Simulation summary

fluorite-type CoSi2 in Fm-3m by DFT-PBEsol -> cell volume V (Z = 4) 151.0 Å³, volume per atom 12.58 Å³
ZrFe2Si2 in I4/mmm by DFT-r2SCAN -> cell volume V (Z = 2) 142.7 Å³
BiCaO3 in P2_1/c, No. 14 by DFT-r2SCAN -> cell volume V 289.1 Å³, number of atoms in the cell 20
GaAgAu2 in Pmmn, No. 59 by DFT-r2SCAN -> cell volume V (Z = 2) 137.4 Å³
SnMg2GeN4 in Pc, No. 7 by PET-OMat-S (machine-learned potential) -> cell volume V 211.2 Å³, number of formula units Z 2
Zn23Cd8AgTe32 in P-42m, No. 111 by r2SCAN+rVV10 -> cell volume V (Z = 1) 1902 Å³, volume per atom 29.72 Å³
CoSbOF5 in P2/c, No. 13 by r2SCAN+U -> cell volume V (Z = 2) 206.6 Å³, volume per atom 12.91 Å³
RhBaH2 in P4/mmm, No. 123 by r2SCAN+rVV10 -> cell volume V (4 atoms) 57.56 Å³
As2SeSCl2 in Pm, No. 6 by HSE06+D3(BJ) -> cell volume V (6 atoms) 138.5 Å³, volume per atom 23.08 Å³
CdZn4Se4Te in Cm by DFT-PBEsol -> cell volume V 489.6 Å³, number of formula units Z 2
TaTi2Mo9 in Immm by DFT-r2SCAN -> cell volume V (24 atoms) 378.7 Å³, volume per atom 15.78 Å³
AlCo4P3 in Pc, No. 7 by DFT-r2SCAN -> cell volume V (Z = 2) 183.7 Å³